Computed values

1. Mg2BiPO6 (Cmcm): MACE-MPA-0 (machine-learned potential) volume of the unit cell (Z = 4) 511.4 Å³